Computed values

MACE-MPA-0 (machine-learned potential) gives HfSe$_4$Ti (space group Imma, no. 74) a unit cell volume of 590.7 Å³ and a number of formula units Z of 4. PET-MAD-S 1.6 (machine-learned potential) gives Ag$_2$AlF$_5$ (space group Immm, no. 71) a unit cell volume of 206.4 Å³, a number of formula units Z of 2 and a volume per atom of 12.90 Å³. PBEsol gives Hf3B4 (space group Immm) a unit cell volume of 159.6 Å³ and a number of atoms in the cell of 14. WC gives AlCLi (space group F$\bar{4}$3m, no. 216) a unit cell volume of 118.7 Å³, a number of atoms in the cell of 12 and a volume per atom of 9.895 Å³. PBE+D3 gives Lu (space group P6$_3$/mmc, no. 194) a unit cell volume of 55.39 Å³ and a number of atoms in the cell of 2. MACE-MPA-0 (machine-learned potential) predicts that Mg4CuS5 (space group Immm) has a unit cell volume of 348.8 Å³ and a number of atoms in the cell of 20. HSE06 gives Al$_2$As$_2$O$_7$Sr (space group R32, no. 155) a unit cell volume (hexagonal axes, 36 atoms) of 556.6 Å³ and a volume per atom of 15.46 Å³. SevenNet-0 (machine-learned potential) predicts that Cu$_2$GeV (space group I4/mmm, no. 139) has a unit cell volume (Z = 2) of 105.4 Å³. r²SCAN predicts that Ba$_4$PSn (space group P4/mmm, no. 123) has a unit cell volume (Z = 1) of 259.5 Å³ and a volume per atom of 43.25 Å³. r²SCAN gives GaNa$_{10}$P$_6$Ta (space group Pc, no. 7) a unit cell volume of 779.0 Å³ and a number of formula units Z of 2. r²SCAN gives AlGa$_2$Zn$_6$ (space group P$\bar{1}$, no. 2) a unit cell volume of 137.3 Å³ and a number of atoms in the cell of 9. HSE06 gives Ba2N2I (space group C2/c) a unit cell volume (Z = 4) of 546.3 Å³. r²SCAN predicts that LaRhGe3 (space group I4mm) has a unit cell volume of 198.3 Å³, a number of formula units Z of 2 and a volume per atom of 19.83 Å³. HSE06 gives BaF$_5$NW (space group Pna2$_1$, no. 33) a unit cell volume (Z = 4) of 479.4 Å³. r²SCAN predicts that CuRu$_2$Sc$_3$ (space group Cmmm, no. 65) has a unit cell volume (12 atoms) of 197.5 Å³ and a volume per atom of 16.46 Å³. r²SCAN predicts that Cd$_{12}$Mg$_{17}$ (space group I$\bar{4}$3m, no. 217) has a unit cell volume of 1281 Å³, a number of formula units Z of 2 and a volume per atom of 22.09 Å³. optB88-vdW gives Ag (space group Fm$\bar{3}$m, no. 225) a unit cell volume of 71.22 Å³, a number of atoms in the cell of 4 and a volume per atom of 17.81 Å³. mBEEF gives PdPt$_2$Si$_2$ (space group P4/mbm, no. 127) a unit cell volume of 139.4 Å³, a number of atoms in the cell of 10 and a volume per atom of 13.94 Å³. PBEsol predicts that diamond-cubic Ge has a unit cell volume (8 atoms) of 183.9 Å³ and a volume per atom of 22.99 Å³. r2SCAN+U+rVV10 predicts that Li$_2$Ni$_5$O$_6$ (space group R$\bar{3}$m, no. 166) has a unit cell volume (hexagonal axes) of 684.1 Å³, a number of atoms in the cell of 78 and a volume per atom of 8.770 Å³. PBEsol predicts that B$_2$C$_2$Y (space group I4/mcm, no. 140) has a unit cell volume of 199.8 Å³ and a number of atoms in the cell of 20. rigid-ion Morse (force field) gives O$_8$Si$_3$Ti (space group P3, no. 143) a unit cell volume (12 atoms) of 215.0 Å³. rev-vdW-DF2 gives MoTe$_8$V$_2$W (space group P$\bar{6}$m2, no. 187) a unit cell volume (12 atoms) of 302.6 Å³. HSE06 gives TaNb4N5 (space group P-6m2) a unit cell volume of 106.6 Å³, a number of formula units Z of 1 and a volume per atom of 10.66 Å³. PBE+U gives Au$_5$Gd$_3$Ru (space group R$\bar{3}$, no. 148) a unit cell volume (hexagonal axes) of 1170 Å³ and a number of formula units Z of 6. PBEsol predicts that Mo$_3$Ni$_4$Se$_{16}$W (space group C2, no. 5) has a unit cell volume (48 atoms) of 882.1 Å³. MS-PBEl gives Hf3Ir2Cu (space group P4/mmm) a unit cell volume of 101.5 Å³ and a number of atoms in the cell of 6. MS0 predicts that Cu$_4$LiZr (space group F$\bar{4}$3m, no. 216) has a unit cell volume of 324.5 Å³ and a number of atoms in the cell of 24. r²SCAN predicts that H$_4$Na$_3$Rh (space group Cmcm, no. 63) has a unit cell volume of 425.0 Å³, a number of formula units Z of 4 and a volume per atom of 13.28 Å³. r²SCAN gives Bi$_{15}$Co$_{13}$Zr$_{15}$ (space group I$\bar{4}$m2, no. 119) a unit cell volume (Z = 2) of 1758 Å³. PBE predicts that In2PCl (space group R-3m) has a unit cell volume (hexagonal axes) of 308.8 Å³ and a number of atoms in the cell of 12. r²SCAN predicts that Fe$_4$Ni$_5$Zn (space group Pmmm, no. 47) has a unit cell volume (10 atoms) of 112.8 Å³.